DFT results

We ran r²SCAN+rVV10 on Fr3NaCl4 [Amm2] and found that its mean Fr Bader volume is 41.8 Å³, its mean Na Bader volume is 10.1 Å³ and its mean Cl Bader volume is 38.0 Å³. When orthorhombic LiN [Immm, #71] is calculated with r2SCAN, the mean Li Bader volume is 3.0 Å³ and the mean N Bader volume is 14.9 Å³. When monoclinic Li4NiMn3(PO4)4 [Pm, #6] is calculated with r²SCAN+U, the mean Li Bader volume is 3.1 Å³, the mean Ni Bader volume is 9.5 Å³, the mean Mn Bader volume is 10.3 Å³, the mean P Bader volume is 2.8 Å³ and the mean O Bader volume is 14.4 Å³. When rhombohedral YAgOS [R-3m, #166] is calculated with r2SCAN, the mean Ag Bader volume is 18.1 Å³, the mean Y Bader volume is 13.3 Å³, the mean O Bader volume is 15.0 Å³ and the mean S Bader volume is 23.1 Å³. When monoclinic Ag2Pt3Se8 [C2/m, #12] is calculated with r2SCAN, the mean Ag Bader volume is 21.0 Å³, the mean Pt Bader volume is 17.9 Å³ and the mean Se Bader volume is 25.3 Å³. We ran r2SCAN on tetragonal Ti4CrIr3 [P4/mmm, #123] and found that its mean Ti Bader volume is 9.3 Å³, its mean Cr Bader volume is 15.8 Å³ and its mean Ir Bader volume is 21.2 Å³. We ran r²SCAN+rVV10 on monoclinic Cs2CeCu2Se4 [C2/m, #12] and found that its mean Cs Bader volume is 35.9 Å³, its mean Ce Bader volume is 19.3 Å³, its mean Cu Bader volume is 14.5 Å³ and its mean Se Bader volume is 32.2 Å³. We ran r2SCAN on monoclinic FrAg2F7 [C2/c, #15] and found that its mean Fr Bader volume is 39.6 Å³, its mean Ag Bader volume is 14.1 Å³ and its mean F Bader volume is 16.2 Å³. When Ba3InCmS6 [R-3c] is calculated with r²SCAN+rVV10, the mean Ba Bader volume is 26.3 Å³, the mean In Bader volume is 14.6 Å³, the mean Bader volume per curium atom is 20.8 Å³ and the mean S Bader volume is 30.0 Å³. We ran r²SCAN+U+rVV10 on rhombohedral RbPbCo2Br8 [R-3, #148] and found that its mean Rb Bader volume is 31.0 Å³, its mean Pb Bader volume is 23.2 Å³, its mean Co Bader volume is 13.7 Å³ and its mean Br Bader volume is 37.2 Å³. We ran r2SCAN on CaLaRu6B4 [Pmmm] and found that its mean Ca Bader volume is 12.1 Å³, its mean La Bader volume is 18.3 Å³, its mean Ru Bader volume is 16.2 Å³ and its mean B Bader volume is 8.1 Å³. We ran r2SCAN on tetragonal LaY2Pd [P4/mmm, #123] and found that its mean La Bader volume is 38.0 Å³, its mean Y Bader volume is 21.4 Å³ and its mean Pd Bader volume is 31.9 Å³. When monoclinic Cs3Na2InI6 [C2/m, #12] is calculated with r²SCAN+rVV10, the mean Cs Bader volume is 41.2 Å³, the mean Na Bader volume is 11.1 Å³, the mean In Bader volume is 33.3 Å³ and the mean I Bader volume is 58.9 Å³. When tetragonal UCoAs2 [P4/nmm, #129] is calculated with r2SCAN, the mean U Bader volume is 19.5 Å³, the mean Co Bader volume is 11.8 Å³ and the mean As Bader volume is 20.6 Å³. When monoclinic Er4Ni2InGe4 [C2/m, #12] is calculated with r2SCAN, the mean Er Bader volume is 16.2 Å³, the mean Ni Bader volume is 15.2 Å³, the mean In Bader volume is 26.8 Å³ and the mean Ge Bader volume is 22.2 Å³. When tetragonal CuCoCrO4 [P4122, #91] is calculated with r²SCAN+U, the mean Cu Bader volume is 10.5 Å³, the mean Co Bader volume is 7.2 Å³, the mean Cr Bader volume is 7.5 Å³ and the mean O Bader volume is 10.6 Å³.